1. monoclinic InAlTiGeO$_{6}$ in C2, no. 5: DFT (r2SCAN) theoretical density 2.98 g/cm^3, decomposition energy (negative if stable) 153 meV per atom, cohesive energy of the solid 5.57 eV per atom
2. triclinic ZnIn$_{3}$AsTe$_{4}$ in P1, no. 1, positive charge carriers (holes): r2SCAN+SOC (remark: The undoped crystal's own electrons and holes change the coefficient by 10 μV/K or more up to 10¹⁸ per cm³ at 900 K, and the second set's often at heavier doping and lower temperature too. Those values hang on the gap, and on giving electrons and holes the same relaxation time. r2SCAN usually makes a gap too narrow. HSE06 gives these bands a gap of 1.20 eV) Seebeck coefficient (1e+18 cm⁻³ doping, 300 K) 446 μV/K, Seebeck coefficient (1e+19 cm⁻³ doping, 300 K) 259 μV/K, Seebeck coefficient (1e+20 cm⁻³ doping, 300 K) 104 μV/K, Seebeck coefficient (1e+21 cm⁻³ doping, 300 K) 30 μV/K